Ba$_4$Sb$_2$SiSe$_{11}$ in Cmc2$_1$, orthorhombic
functional: r2SCAN+rVV10
bandgap pressure coefficient α$_P$: -47.0 meV/GPa
computed V(dE_g/dV): 1.59 eV
computed V(∂E$_g$^dir/∂V): 0.98 eV
incompressibility K: 33.9 GPa

ScEuGe$_2$O$_7$ in C2, monoclinic
functional: r2SCAN
minimum Ge–O interatomic distance: 1.74 Å
minimum Sc–O interatomic distance: 2.08 Å
minimum Eu–O interatomic distance: 2.27 Å